With r2SCAN, we obtain for CoFe4Ni3 (C2) a mean distance from the Co site to its 12 nearest neighbours of 2.524 Å.